Computed values

Within MACE-MPA-0 (machine-learned potential), MnNi5AlGa [Fmm2] is found to have a formation energy referenced to the I4/mmm phases of MnNi5Ga2 and MnNi5Al2 of -1.934 meV/atom.